DFT results

According to r2SCAN meta-GGA, RbK₃Mg₂Sn₂ (Pm, monoclinic) has an electron effective mass for density of states calculations of 0.59 m0, an effective conduction band density of states (300 K) of 1.1e+19 cm⁻³, an energy separation between the two lowest conduction bands of 0.08 eV, a mh* of 1.1 m0, a DOS effective mass m*_DOS (holes) of 1.4 m0 and a 300 K effective density of valence-band states NV of 4.2e+19 cm⁻³.
At the r2SCAN meta-GGA level, CaCuGe₂O₆ (P2₁/c, monoclinic) shows an electron effective mass for density of states calculations of 17 m0, an effective conduction band density of states (300 K) of 1.7e+21 cm⁻³, a separation between the lowest conduction band and the next one of the same spin of 0.00 eV, a mh* of 19 m0, a DOS effective mass m*_DOS (holes) of 10 m0 and a 300 K effective density of valence-band states NV of 8.4e+20 cm⁻³.
According to r2SCAN meta-GGA, KNaSeO₃ (P3̄m1, trigonal) has an electron effective mass for density of states calculations of 1.9 m0, an effective conduction band density of states (300 K) of 6.4e+19 cm⁻³, an energy separation between the two lowest conduction bands of 0.91 eV, a mh* of 6.4 m0, a DOS effective mass m*_DOS (holes) of 13 m0 and a 300 K effective density of valence-band states NV of 1.2e+21 cm⁻³.
At the r2SCAN meta-GGA level, KNb₃O₆(TeO₃)₂ (Pbcm, orthorhombic) shows an electron effective mass for density of states calculations of 3.9 m0, an effective conduction band density of states (300 K) of 1.9e+20 cm⁻³, an energy separation between the two lowest conduction bands of 0.00 eV, a mh* of 5.1 m0, a DOS effective mass m*_DOS (holes) of 8.2 m0 and a 300 K effective density of valence-band states NV of 5.8e+20 cm⁻³.
According to r2SCAN+U, Mn₂VO₆ (P4₂/mnm, tetragonal) has an electron effective mass for density of states calculations of 0.78 m0, an effective conduction band density of states (300 K) of 1.7e+19 cm⁻³, a separation between the lowest conduction band and the next one of the same spin of 0.17 eV, an energy separation to the opposite-spin conduction band minimum of 1.25 eV, a mh* of 2.8 m0 and a DOS effective mass m*_DOS (holes) of 10 m0.
At the r2SCAN+rVV10 level, K₃PuCl₆ (R3̄, rhombohedral) shows an electron effective mass for density of states calculations of 14 m0, an effective conduction band density of states (300 K) of 1.2e+21 cm⁻³, a separation between the lowest conduction band and the next one of the same spin of 0.04 eV, an energy separation to the opposite-spin conduction band minimum of 1.66 eV, a DOS effective mass m*_DOS (holes) of 15 m0 and a 300 K effective density of valence-band states NV of 1.4e+21 cm⁻³.
At the r2SCAN meta-GGA level, LiTa₃Ir₄Sb₄ (I4̄2m, tetragonal) shows an electron effective mass for density of states calculations of 0.51 m0, an effective conduction band density of states (300 K) of 9e+18 cm⁻³, an energy separation between the two lowest conduction bands of 0.27 eV, a mh* of 0.99 m0, a DOS effective mass m*_DOS (holes) of 3.4 m0 and a 300 K effective density of valence-band states NV of 1.6e+20 cm⁻³.
According to r2SCAN+rVV10, C4H8N2O3 (P21) has an electron effective mass for density of states calculations of 4.3 m0, an effective conduction band density of states (300 K) of 2.3e+20 cm⁻³, an energy separation between the two lowest conduction bands of 0.10 eV, a mh* of 2.9 m0, a DOS effective mass m*_DOS (holes) of 4.1 m0 and a 300 K effective density of valence-band states NV of 2.1e+20 cm⁻³.
According to r2SCAN+U, CuNi(SO₄)₂ (P2₁/c, monoclinic) has an electron effective mass for density of states calculations of 13 m0, an effective conduction band density of states (300 K) of 1.1e+21 cm⁻³, a separation between the lowest conduction band and the next one of the same spin of 2.31 eV, a mh* of 3.9 m0, a DOS effective mass m*_DOS (holes) of 6.3 m0 and a 300 K effective density of valence-band states NV of 3.9e+20 cm⁻³.
At the r2SCAN+U level, ZnNiP₄O₁₂ (C2/c, monoclinic) shows an electron effective mass for density of states calculations of 28 m0, an effective conduction band density of states (300 K) of 3.7e+21 cm⁻³, a separation between the lowest conduction band and the next one of the same spin of 0.13 eV, a mh* of 5.2 m0, a DOS effective mass m*_DOS (holes) of 8.8 m0 and a 300 K effective density of valence-band states NV of 6.5e+20 cm⁻³.
According to r2SCAN meta-GGA, UTiO₅ (C2/c, monoclinic) has an electron effective mass for density of states calculations of 19 m0, an effective conduction band density of states (300 K) of 2.1e+21 cm⁻³, an energy separation between the two lowest conduction bands of 0.00 eV, a mh* of 1.8 m0, a DOS effective mass m*_DOS (holes) of 6.2 m0 and a 300 K effective density of valence-band states NV of 3.9e+20 cm⁻³.
According to r2SCAN+U, HgInUBr₆ (P3̄1c, trigonal) has an electron effective mass for density of states calculations of 13 m0, an effective conduction band density of states (300 K) of 1.2e+21 cm⁻³, a separation between the lowest conduction band and the next one of the same spin of 0.00 eV, a mh* of 4.8 m0, a DOS effective mass m*_DOS (holes) of 4.3 m0 and a 300 K effective density of valence-band states NV of 2.2e+20 cm⁻³.
At the r2SCAN meta-GGA level, Sr2MgWO6 (Fm-3m) shows an electron effective mass for density of states calculations of 4.1 m0, an effective conduction band density of states (300 K) of 2.1e+20 cm⁻³, an energy separation between the two lowest conduction bands of 0.14 eV, a mh* of 2.0 m0, a DOS effective mass m*_DOS (holes) of 5.7 m0 and a 300 K effective density of valence-band states NV of 3.4e+20 cm⁻³.
At the r2SCAN+rVV10 level, Li2BaSnSe4 (I-42m) shows an electron effective mass for density of states calculations of 0.49 m0, an effective conduction band density of states (300 K) of 8.5e+18 cm⁻³, an energy separation between the two lowest conduction bands of 1.82 eV, a mh* of 0.79 m0, a DOS effective mass m*_DOS (holes) of 0.82 m0 and a 300 K effective density of valence-band states NV of 1.9e+19 cm⁻³.
At the r2SCAN+rVV10 level, Ba3P2Se8 (P21/c) shows an electron effective mass for density of states calculations of 0.81 m0, an effective conduction band density of states (300 K) of 1.8e+19 cm⁻³, an energy separation between the two lowest conduction bands of 0.18 eV, a mh* of 0.88 m0, a DOS effective mass m*_DOS (holes) of 1.2 m0 and a 300 K effective density of valence-band states NV of 3.5e+19 cm⁻³.
According to r2SCAN meta-GGA, Zn₂SiO₅ (Imm2, orthorhombic) has an electron effective mass for density of states calculations of 0.52 m0, an effective conduction band density of states (300 K) of 9.4e+18 cm⁻³, an energy separation between the two lowest conduction bands of 1.49 eV, a mh* of 10 m0, a DOS effective mass m*_DOS (holes) of 13 m0 and a 300 K effective density of valence-band states NV of 1.2e+21 cm⁻³.
According to r2SCAN meta-GGA, Na₃(H₂SO₄)(HSO₄)₃ (P1, triclinic) has an electron effective mass for density of states calculations of 0.55 m0, an effective conduction band density of states (300 K) of 1e+19 cm⁻³, an energy separation between the two lowest conduction bands of 1.83 eV, a DOS effective mass m*_DOS (holes) of 25 m0, a 300 K effective density of valence-band states NV of 3.2e+21 cm⁻³ and an energy spacing of the two uppermost valence bands of 0.03 eV.
At the r2SCAN meta-GGA level, LiAsSeS (Pm, monoclinic) shows an electron effective mass for density of states calculations of 0.35 m0, an effective conduction band density of states (300 K) of 5.2e+18 cm⁻³, an energy separation between the two lowest conduction bands of 0.77 eV, a mh* of 0.31 m0, a DOS effective mass m*_DOS (holes) of 1.5 m0 and a 300 K effective density of valence-band states NV of 4.8e+19 cm⁻³.
According to r2SCAN+rVV10, KCeSe₂ (R3̄m, rhombohedral) has an electron effective mass for density of states calculations of 21 m0, an effective conduction band density of states (300 K) of 2.5e+21 cm⁻³, a separation between the lowest conduction band and the next one of the same spin of 0.00 eV, an energy separation to the opposite-spin conduction band minimum of 0.20 eV, a mh* of 46 m0 and a DOS effective mass m*_DOS (holes) of 23 m0.
According to r2SCAN+rVV10, Hg2SbF5 (P1) has an electron effective mass for density of states calculations of 2.5 m0, an effective conduction band density of states (300 K) of 9.9e+19 cm⁻³, an energy separation between the two lowest conduction bands of 2.02 eV, a mh* of 1.2 m0, a DOS effective mass m*_DOS (holes) of 2.7 m0 and a 300 K effective density of valence-band states NV of 1.1e+20 cm⁻³.
At the r2SCAN+rVV10 level, MgCd₃Se₄ (P4̄3m, cubic) shows an electron effective mass for density of states calculations of 0.14 m0, an effective conduction band density of states (300 K) of 1.3e+18 cm⁻³, an energy separation between the two lowest conduction bands of 1.92 eV, a mh* of 0.89 m0, a DOS effective mass m*_DOS (holes) of 2.7 m0 and a 300 K effective density of valence-band states NV of 1.1e+20 cm⁻³.
At the r2SCAN+U level, CsFe(SeO₄)₂ (P3̄m1, trigonal) shows an electron effective mass for density of states calculations of 6.0 m0, an effective conduction band density of states (300 K) of 3.7e+20 cm⁻³, a separation between the lowest conduction band and the next one of the same spin of 0.13 eV, a mh* of 6.8 m0, a DOS effective mass m*_DOS (holes) of 10 m0 and a 300 K effective density of valence-band states NV of 8.2e+20 cm⁻³.
At the r2SCAN+rVV10 level, PmH₂Br (P3̄m1, trigonal) shows an electron effective mass for density of states calculations of 2.0 m0, an effective conduction band density of states (300 K) of 7.3e+19 cm⁻³, an energy separation between the two lowest conduction bands of 0.40 eV, a mh* of 0.28 m0, a DOS effective mass m*_DOS (holes) of 0.71 m0 and a 300 K effective density of valence-band states NV of 1.5e+19 cm⁻³.
According to r2SCAN+U, Mg₂FeF₆ (P4₂/mnm, tetragonal) has an electron effective mass for density of states calculations of 42 m0, an effective conduction band density of states (300 K) of 6.7e+21 cm⁻³, a separation between the lowest conduction band and the next one of the same spin of 0.00 eV, an energy separation to the opposite-spin conduction band minimum of 0.07 eV, a DOS effective mass m*_DOS (holes) of 33 m0 and a 300 K effective density of valence-band states NV of 4.8e+21 cm⁻³.
According to r2SCAN meta-GGA, Ag₂PbGeF₈ (P2/m, monoclinic) has an electron effective mass for density of states calculations of 0.88 m0, an effective conduction band density of states (300 K) of 2.1e+19 cm⁻³, an energy separation between the two lowest conduction bands of 2.08 eV, a mh* of 10 m0, a DOS effective mass m*_DOS (holes) of 10 m0 and a 300 K effective density of valence-band states NV of 8.4e+20 cm⁻³.
At the r2SCAN meta-GGA level, Th₂TiN₄ (Cmce, orthorhombic) shows an electron effective mass for density of states calculations of 0.62 m0, an effective conduction band density of states (300 K) of 1.2e+19 cm⁻³, an energy separation between the two lowest conduction bands of 0.51 eV, a mh* of 0.34 m0, a DOS effective mass m*_DOS (holes) of 0.99 m0 and a 300 K effective density of valence-band states NV of 2.5e+19 cm⁻³.
At the r2SCAN+rVV10 level, C₄H₆CuN₆Na₂O₄ (P2/c, monoclinic) shows an electron effective mass for density of states calculations of 23 m0, an effective conduction band density of states (300 K) of 2.8e+21 cm⁻³, a separation between the lowest conduction band and the next one of the same spin of 2.93 eV, a DOS effective mass m*_DOS (holes) of 22 m0, a 300 K effective density of valence-band states NV of 2.6e+21 cm⁻³ and a spacing between the uppermost valence band and the next one of like spin of 0.28 eV.
According to r2SCAN meta-GGA, NaZnPOS3 (P1) has an electron effective mass for density of states calculations of 1.6 m0, an effective conduction band density of states (300 K) of 4.9e+19 cm⁻³, an energy separation between the two lowest conduction bands of 0.67 eV, a mh* of 1.8 m0, a DOS effective mass m*_DOS (holes) of 4.1 m0 and a 300 K effective density of valence-band states NV of 2.1e+20 cm⁻³.
According to r2SCAN+U, Ca₂FeWO₆ (P1̄, triclinic) has an electron effective mass for density of states calculations of 5.4 m0, an effective conduction band density of states (300 K) of 3.1e+20 cm⁻³, a separation between the lowest conduction band and the next one of the same spin of 0.15 eV, a mh* of 8.2 m0, a DOS effective mass m*_DOS (holes) of 12 m0 and a 300 K effective density of valence-band states NV of 1.1e+21 cm⁻³.
According to r2SCAN meta-GGA, Ruddlesden-Popper Sr₂HfO₄ (I4/mmm, tetragonal) has an electron effective mass for density of states calculations of 1.2 m0, an effective conduction band density of states (300 K) of 3.1e+19 cm⁻³, an energy separation between the two lowest conduction bands of 0.29 eV, a mh* of 1.8 m0, a DOS effective mass m*_DOS (holes) of 3.6 m0 and a 300 K effective density of valence-band states NV of 1.7e+20 cm⁻³.
According to r2SCAN+U, BaCoCm2O5 (Immm) has an electron effective mass for density of states calculations of 0.93 m0, an effective conduction band density of states (300 K) of 2.3e+19 cm⁻³, a separation between the lowest conduction band and the next one of the same spin of 0.62 eV, a mh* of 6.7 m0, a DOS effective mass m*_DOS (holes) of 11 m0 and a 300 K effective density of valence-band states NV of 8.8e+20 cm⁻³.
At the r2SCAN+rVV10 level, K4ZnCl6 (R-3c) shows an electron effective mass for density of states calculations of 0.52 m0, an effective conduction band density of states (300 K) of 9.3e+18 cm⁻³, an energy separation between the two lowest conduction bands of 0.75 eV, a mh* of 7.4 m0, a DOS effective mass m*_DOS (holes) of 12 m0 and a 300 K effective density of valence-band states NV of 1e+21 cm⁻³.